Calculated properties

crystal; space group; functional; result
rhombohedral SbBPAs; R3m, No. 160; r2SCAN+rVV10; cell volume V (hexagonal axes, 12 atoms) 223.6 Å³
cubic Ta2Hg2O7; Fd-3m, No. 227; r2SCAN+rVV10; "cell volume V 1141 Å³; number of atoms in the cell 88"
SrRu2O6; P-31m; HSE06; "cell volume V 122.3 Å³; number of atoms in the cell 9"
monoclinic Ti6N5; C2/m, No. 12; r2SCAN; "cell volume V 226.8 Å³; number of formula units Z 2"
Zn3BN3; P4/mmm; rVV10; cell volume V (Z = 1) 76.27 Å³
orthorhombic WK3O5; Cmc21, No. 36; r2SCAN+U; "cell volume V 1458 Å³; number of formula units Z 8"
cubic ZnAu2Nb; Fm-3m, No. 225; vdW-DF2; "cell volume V 302.7 Å³; number of formula units Z 4"
cubic Ni3Cu; Pm-3m, No. 221; PBEsol; "cell volume V 42.29 Å³; number of atoms in the cell 4"